{"formula": "Ba2In6Pt", "sg": "P-3m1, no. 164", "xc": "r²SCAN", "nearest neighbours (Pt–In) [Å]": 2.73, "nearest neighbours (Ba–In) [Å]": 3.55}
{"formula": "BBa3O3P", "sg": "P6_3/mmc, no. 194", "case": "C substituting for P (CP)", "xc": "HSE06", "transition level above valence band (+2/+1) [eV]": 0.13, "transition level below conduction band (+2/+1) [eV]": 2.14, "transition level above valence band (+1/0) [eV]": 0.80, "transition level below conduction band (+1/0) [eV]": 1.47, "transition level above valence band (0/-1) [eV]": 1.38, "transition level below conduction band (0/-1) [eV]": 0.89}
{"formula": "GePt2Sc", "sg": "Cmcm, no. 63", "xc": "r²SCAN", "elastic constant (C44) [GPa]": 64.7, "elastic constant (C55) [GPa]": 76.7, "elastic constant (C66) [GPa]": 83.9}
{"formula": "ZnBi2O6", "sg": "C2/m", "xc": "r²SCAN", "formation energy [eV/atom]": -0.91}